We ran r²SCAN on As$_{4}$FeOs (P2$_{1}$2$_{1}$2) and found that its volume of the unit cell is 193.4 Å³ and its number of atoms in the cell is 12.
We ran PBE on O3-LiMoO$_{2}$ and found that its volume of the unit cell (hexagonal axes, 12 atoms) is 110.5 Å³.
When InSnI3 (C2/m) is calculated with r²SCAN, the volume of the unit cell (20 atoms) is 838.6 Å³.
We ran rVV10 on C$_{6}$F$_{4}$I$_{2}$ (P2$_{1}$/c) and found that its volume of the unit cell (24 atoms) is 412.7 Å³ and its volume per atom is 17.20 Å³.
We ran rev-vdW-DF2 on cinnabar mercury(II) telluride and found that its volume of the unit cell (Z = 3) is 192.1 Å³.
We ran r2SCANh on Li$_{2}$MgS$_{2}$ (P6$_{3}$mc) and found that its volume of the unit cell is 187.4 Å³ and its number of atoms in the cell is 10.
When AuSc$_{2}$ (Pnma) is calculated with r²SCAN, the volume of the unit cell is 255.1 Å³, the number of formula units Z is 4 and the volume per atom is 21.26 Å³.
We ran PBE on BCr$_{3}$Re$_{2}$ (P4$_{1}$32) and found that its volume of the unit cell is 289.2 Å³ and its number of atoms in the cell is 24.
We ran PBE on monoclinic hafnium dioxide (P2$_{1}$/c) and found that its volume of the unit cell is 138.8 Å³, its number of atoms in the cell is 12 and its volume per atom is 11.57 Å³.
When Cs$_{3}$Mn$_{4}$O$_{36}$P$_{12}$ (Cm) is calculated with r2SCAN+U, the volume of the unit cell (110 atoms) is 1626 Å³.
We ran PBE on Br$_{4}$Cs$_{3}$K (Pm$\bar{3}$m) and found that its volume of the unit cell is 383.0 Å³, its number of formula units Z is 1 and its volume per atom is 47.87 Å³.
When CHf$_{4}$S (P6$_{3}$/mmc) is calculated with r²SCAN, the volume of the unit cell (12 atoms) is 212.5 Å³ and the volume per atom is 17.71 Å³.
We ran r2SCAN+rVV10 on W3MoS8 (P-6m2) and found that its volume of the unit cell is 217.3 Å³ and its number of formula units Z is 1.
We ran r²SCAN on Ir2PdB3 (P63/mmc) and found that its volume of the unit cell (12 atoms) is 128.9 Å³.
When barium silicide (P6$_{3}$/mmc) is calculated with LDA, the volume of the unit cell (6 atoms) is 143.8 Å³ and the volume per atom is 23.96 Å³.
We ran PET-OMAD-S (machine-learned potential) on PtPdAgIn (Pmmm) and found that its volume of the unit cell (4 atoms) is 64.90 Å³ and its volume per atom is 16.23 Å³.
We ran optPBE-vdW on Al$_{2}$Co$_{4}$GeSi$_{3}$ (Cm) and found that its volume of the unit cell is 256.4 Å³, its number of formula units Z is 2 and its volume per atom is 12.82 Å³.
When AlRe$_{8}$Zr$_{3}$ (P3m1) is calculated with PBEsol, the volume of the unit cell (Z = 1) is 200.7 Å³ and the volume per atom is 16.72 Å³.
When PbSSeSn (R3m) is calculated with PBE, the volume of the unit cell (hexagonal axes, Z = 3) is 330.9 Å³.
We ran r2SCAN+D3 on triphylite (lithium ferrophosphate) (remark: D3 may have made this false) and found that its volume of the unit cell (28 atoms) is 289.8 Å³ and its volume per atom is 10.35 Å³.
We ran r²SCAN on ZnSeO4 (I41/a) and found that its volume of the unit cell is 292.9 Å³ and its number of formula units Z is 4.
We ran PET-OMat-S (machine-learned potential) on AlBP$_{2}$ (P3m1) and found that its volume of the unit cell (8 atoms) is 128.6 Å³.
When KMgSb (P4/nmm) is calculated with PET-OMat-S (machine-learned potential), the volume of the unit cell (Z = 2) is 195.7 Å³ and the volume per atom is 32.62 Å³.
When O$_{5}$PTa (P4/nmm) is calculated with PBEsol, the volume of the unit cell (14 atoms) is 167.5 Å³.